Calculated properties

triclinic PuRb2I6 [P-1, no. 2] was studied in r²SCAN+rVV10, where its ⟨q_Bader⟩(Rb) equals 0.86 e, its ⟨q_Bader⟩(Pu) equals 1.82 e and its ⟨q_Bader⟩(I) equals -0.59 e.

cubic RuAl(111) grown on trigonal SnS2(0001) was studied in r²SCAN+rVV10, where its shortest interfacial contact distance equals 2.13 Å and its dipole potential step across the interface equals -0.45 eV.

Within DFT (r2SCAN), monoclinic Al12MnMg16 [Cm, no. 8] is found to have a logarithmic volume derivative of the magnetic moment of 0.40 and a K of 54.8 GPa.

Within hybrid DFT (HSE06), tetragonal TiGeVO6 [P42nm, no. 102] is found to have a theoretical direct band gap of 3.18 eV.

Within r²SCAN+U, rhombohedral Mn2ZnMgO6 [R3, no. 146] is found to have a ⟨q_Bader⟩(Mg) of 1.76 e, a ⟨q_Bader⟩(Zn) of 1.38 e, a ⟨q_Bader⟩(Mn) of 2.01 e and a ⟨q_Bader⟩(O) of -1.20 e.

tetragonal AlMnSi [I4mm, no. 107] was studied in PET-OMat-S (machine-learned potential), where its lowest zone-centre optic mode frequency (negative when imaginary) equals 291.5 cm^-1.

Within HSE06 + SOC, the interface of InGaN (In content 18.75%) with GaN (substrate: Mg0.3125Zn0.6875O(10−10)) is found to have a conduction band offset of the second layer with respect to the first layer of 0.442 eV, a theoretical energy gap of the first layer of 2.483 eV and a theoretical energy gap of the second layer of 3.052 eV.

Within DFT (r2SCAN), cubic Zn13Na [Fm-3c, no. 226] is found to have a Bader volume averaged over Na sites of 10.3 Å3 and a Bader volume averaged over Zn sites of 16.1 Å3.

tetragonal AlRe2 [I4/mmm, no. 139] was studied in DFT-LDA, where its V/N equals 14 Å³ per atom.

Within DFT (r2SCAN), HfTi2O [Cmmm] is found to have an electron-phonon resistivity at 300 K of 23 μΩ-cm.

Within r²SCAN+U and HSE06, monoclinic VNbO4 [P21/c, no. 14] is found to have an εs of 54.

orthorhombic MnBaSe2 [Pnma, no. 62] was studied in r²SCAN+rVV10, where its density ρ equals 5.09 g/cc, its energy above the convex hull of competing phases equals 10 meV/atom and its cohesive energy Ec equals 4.44 eV atom⁻¹.

The (1 3 1) surface plane of monoclinic SnPr3Te2 [C2/c, no. 15] was studied in r²SCAN+rVV10, where its vacuum work function equals 3.3 eV.

hexagonal GaMnDy [P-62m, no. 189] was studied in DFT (r2SCAN), where its minimum manganese–gallium bond distance d_min equals 2.69 Å and its minimum dysprosium–gallium bond distance d_min equals 2.98 Å.

Within r²SCAN with HSE06 band edges, As on Ge's site in Ca3Ge4 [P63/m] (site 12i at 0.09 0.35 0.1, in the growth that favours it most) is found to have a defect formation energy at the valence band maximum (q = +1) of 0.21 eV and a defect formation energy at the valence band maximum (q = 0) of 0.90 eV.

Within DFT (r2SCAN), Mn2Ni9Sb [P4/mmm] is found to have a modulus of the Mn atomic spin moment with SO coupling of 3.56 μ_B and a total spin moment M_spin with spin–orbit coupling (SOC) of 11.99 μB per formula unit.